Computed values

Calculations on LaNi₂AsP (P4/nmm) with DFT (r2SCAN) yield a reflectance at 450 nm of 46 %, a reflectance at 550 nm of 45 %, a reflectance at 633 nm of 44 % and a reflectance at 650 nm of 44 %.
With DFT (r2SCAN), we obtain for LaCu2Ga5 (Immm) a reflectance at 450 nm of 64 %, a reflectance at 550 nm of 67 %, a reflectance at 633 nm of 66 % and a reflectance at 650 nm of 66 %.
Calculations on La4Zn2O (I4/mmm) with DFT (r2SCAN) yield a reflectance at 450 nm of 56 %, a reflectance at 550 nm of 61 %, a reflectance at 633 nm of 55 % and a reflectance at 650 nm of 55 %.
With DFT (r2SCAN), we obtain for ScPd9Sb2 (P4/mmm) a reflectance at 450 nm of 59 %, a reflectance at 550 nm of 61 %, a reflectance at 633 nm of 60 % and a reflectance at 650 nm of 59 %.
With DFT (r2SCAN), we obtain for Sc₂ZrRu₅B₂ (scandium zirconium ruthenium boride) (P4/mbm) a reflectance at 450 nm of 49 %, a reflectance at 550 nm of 45 %, a reflectance at 633 nm of 41 % and a reflectance at 650 nm of 42 %.
Calculations on IrPtGe2 (Pmn21) with DFT (r2SCAN) yield a reflectance at 450 nm of 49 %, a reflectance at 550 nm of 48 %, a reflectance at 633 nm of 51 % and a reflectance at 650 nm of 50 %.
Calculations on TiNbPd (P4/nmm) with DFT (r2SCAN) yield a reflectance at 450 nm of 55 %, a reflectance at 550 nm of 60 %, a reflectance at 633 nm of 60 % and a reflectance at 650 nm of 61 %.
With DFT (r2SCAN), we obtain for intermetallic Fe₅Ni₂Pt (I4/mmm) a reflectance at 450 nm of 56 %, a reflectance at 550 nm of 61 %, a reflectance at 633 nm of 62 % and a reflectance at 650 nm of 62 %.
With DFT (r2SCAN), we obtain for Pd₇InS₂ (palladium indium sulfide) (I4/mmm) a reflectance at 450 nm of 51 %, a reflectance at 550 nm of 54 %, a reflectance at 633 nm of 57 % and a reflectance at 650 nm of 58 %.
With DFT (r2SCAN), we obtain for ScNbH₄ (scandium niobium hydride) (P4/mmm) a reflectance at 450 nm of 44 %, a reflectance at 550 nm of 45 %, a reflectance at 633 nm of 45 % and a reflectance at 650 nm of 46 %.
With r2SCAN+rVV10, we obtain for Y4SbTe2S (P2/m) a reflectance at 450 nm of 26 %, a reflectance at 550 nm of 29 %, a reflectance at 633 nm of 30 % and a reflectance at 650 nm of 31 %.
Calculations on LiGe (I41/amd) with DFT (r2SCAN) yield a reflectance at 450 nm of 58 %, a reflectance at 550 nm of 55 %, a reflectance at 633 nm of 56 % and a reflectance at 650 nm of 56 %.